r²SCAN run on Ba2Mg4GaSi3 (space group P-4m2) finished: E_hull = 55 meV atom⁻¹, E_coh = 3.12 eV/atom, DOS at the Fermi level = 0.44 per eV per atom, unenhanced Sommerfeld coefficient γ = 10.3 mJ/(mol K²), ρ = 3.55 g/cc
r²SCAN run on V6Sn2C (space group P-62m, No. 189) finished: E_hull = 105 meV atom⁻¹, E_coh = 4.88 eV/atom, DOS at the Fermi level = 0.44 per eV per atom, unenhanced Sommerfeld coefficient γ = 9.36 mJ/(mol K²), ρ = 7.08 g/cc, energy of formation including the spin-orbit interaction = -0.200 eV/atom